compound & space group & functional & result \\
\hline
C8H6N2O2Te4 & P-1 & rVV10 & unit cell volume (Z = 1) 322.1 Å³ \\
Ba3Ir4Cd4 & No. 217 & r2SCAN & cell volume V 568.9 Å³; number of atoms in the cell 22; volume per atom 25.86 Å³ \\